{"compound": "film of crystalline W3AlC4 on amorphous HfO2, with 7 interfacial O atoms per nm²", "method": "r2SCAN", "remark": "a learned potential made the glass", "Φm,vac (separated metal slab) [eV]": 5.067}
{"compound": "film of Be3Ir on amorphous ZrO2", "method": "r2SCAN", "remark": "a learned potential made the glass", "Φm,vac (separated metal slab) [eV]": 4.032, "ideal work of separation with unrelaxed surfaces [J/m²]": 3.713}
{"compound": "film of crystalline Rh3Ti on amorphous Al2O3, with 4.5 interfacial O atoms per nm²", "method": "r2SCAN", "remark": "a learned potential made the glass", "Φm,vac (separated metal slab) [eV]": 5.177, "ideal work of separation with unrelaxed surfaces [J/m²]": 2.932}
{"compound": "film of CoMo on amorphous ZrO2", "method": "r2SCAN", "remark": "a learned potential made the glass", "Φm,vac (separated metal slab) [eV]": 4.20, "ideal work of separation with unrelaxed surfaces [J/m²]": 2.62}
{"compound": "crystalline Hf3WC4 on amorphous Al2O3 with 4.5 O/nm² between them", "method": "r2SCAN", "remark": "a learned potential made the glass", "Φm,vac (separated metal slab) [eV]": 4.778}
{"compound": "VZr on amorphous HfO2", "method": "r2SCAN", "remark": "a learned potential made the glass", "Φm,vac (separated metal slab) [eV]": 3.539, "ideal work of separation with unrelaxed surfaces [J/m²]": 3.737}
{"compound": "film of largely disordered HfY on amorphous HfO2, with 7 interfacial O atoms per nm²", "method": "r2SCAN", "remark": "a learned potential made the glass", "Φm,vac (separated metal slab) [eV]": 3.068}
{"compound": "film of AlSb on amorphous HfO2", "method": "r2SCAN", "remark": "a learned potential made the glass", "Φm,vac (separated metal slab) [eV]": 4.188, "ideal work of separation with unrelaxed surfaces [J/m²]": 1.835}
{"compound": "film of crystalline MoTiN2 on amorphous ZrO2, with 4.5 interfacial O atoms per nm²", "method": "r2SCAN", "remark": "a learned potential made the glass", "Φm,vac (separated metal slab) [eV]": 6.008}
{"compound": "film of Ca3Pt on amorphous HfO2", "method": "r2SCAN", "remark": "a learned potential made the glass", "Φm,vac (separated metal slab) [eV]": 2.78}
{"compound": "film of largely disordered AgAl on amorphous Al2O3, with 7 interfacial O atoms per nm²", "method": "r2SCAN", "remark": "a learned potential made the glass", "Φm,vac (separated metal slab) [eV]": 4.704}
{"compound": "crystalline Tc3Mo on amorphous Al2O3 with 7 O/nm² between them", "method": "r2SCAN", "remark": "a learned potential made the glass", "Φm,vac (separated metal slab) [eV]": 5.503, "ideal work of separation with unrelaxed surfaces [J/m²]": 1.652}
{"compound": "film of crystalline MoNi on amorphous HfSiO4", "method": "r2SCAN", "remark": "a learned potential made the glass", "Φm,vac (separated metal slab) [eV]": 4.342, "ideal work of separation with unrelaxed surfaces [J/m²]": 1.847}
{"compound": "film of AlFe on amorphous Al2O3", "method": "r2SCAN", "remark": "a learned potential made the glass", "Φm,vac (separated metal slab) [eV]": 4.07, "ideal work of separation with unrelaxed surfaces [J/m²]": 1.57}
{"compound": "crystalline Hf on amorphous HfSiO4 with 4.5 O/nm² between them", "method": "r2SCAN", "remark": "a learned potential made the glass", "Φm,vac (separated metal slab) [eV]": 4.040, "ideal work of separation with unrelaxed surfaces [J/m²]": 2.454}
{"compound": "film of Cd3In on amorphous ZrO2", "method": "r2SCAN", "remark": "a learned potential made the glass", "Φm,vac (separated metal slab) [eV]": 3.873, "ideal work of separation with unrelaxed surfaces [J/m²]": 0.452}